1. Ga2In2LuN5 (Imm2, #44): BEEF-vdW unit-cell volume 292.6 Å³, number of atoms in the cell 20, volume per atom 14.63 Å³
2. ordered Ba0.5Ca0.5WS3 (P4/mmm, #123): GGA-PBEsol unit-cell volume (10 atoms) 209.0 Å³
3. AlAgZr (P-62m, #189): HSE unit-cell volume 168.5 Å³, number of atoms in the cell 9, volume per atom 18.72 Å³
4. Ba6BiAgN2 (P-6m2, #187): r2SCAN+D3(BJ) unit-cell volume 332.2 Å³, number of formula units Z 1
5. NpNi2Pb2 (I4/mmm): PET-OMat-S (machine-learned potential) unit-cell volume 216.3 Å³, number of atoms in the cell 10
6. CoAgCs2Cl6 (P-3m1, #164): r²SCAN unit-cell volume (Z = 1) 287.0 Å³
7. wurtzite AlSb (P63mc): r2SCAN+rVV10 unit-cell volume (Z = 2) 117.3 Å³
8. Mo4Ti3 (I4/mmm, #139): EAM (force field) unit-cell volume 227.7 Å³, number of atoms in the cell 14
9. NbV6 (R-3, #148): HSE unit-cell volume (hexagonal axes, 21 atoms) 289.9 Å³
10. InLa2Te (R-3m, #166): SevenNet-l3i5 (machine-learned potential) (remark: doubtful: it relaxed to a cell whose proportions differ from the given one's by over 8%) unit-cell volume (hexagonal axes, 12 atoms) 431.7 Å³, volume per atom 35.98 Å³
11. Mn3Ge (P6_3/mmc, #194): GGA-PBE unit-cell volume (Z = 2) 96.68 Å³
12. Bi2Ca9Te6 (P2_1/c, #14): r2SCAN+rVV10 unit-cell volume (68 atoms) 2256 Å³, volume per atom 33.17 Å³